{"formula": "a hole in rutile GeO2 at strains of +1.3% and +1.3%", "xc": "VASP (tuned hybrid, single points)", "polaron self-trapping energy [eV]": 0.0851, "energy barrier for hopping [eV]": 0.293, "optical trap energy [eV]": 1.63}